First-principles data

* I-42d AgAlTe2(110) on F-43m InAs(110): r²SCAN+rVV10 interfacial work of separation 1.04 J m⁻², d_min across the interface 2.45 Å, interface dipole potential step 0.12 eV
* P6_3/mcm Zr5Si3(10-10) on Pnma MoO3(100): r²SCAN+rVV10 (remark: this method failed a lab check: work of separation) interfacial work of separation 3.76 J m⁻²
* I4/mcm TlInTe2(100) on P63mc CdSe(10-10): r²SCAN+rVV10 interfacial work of separation 0.258 J m⁻², minimum atom–atom distance between film and substrate 3.03 Å, interface dipole barrier -0.327 eV
* Fm-3m Co2MnSi(211) on P2_1/c La2SiO5(10-1): r²SCAN+rVV10 (remark: this method failed a lab check: work of separation) interfacial work of separation 1.22 J m⁻²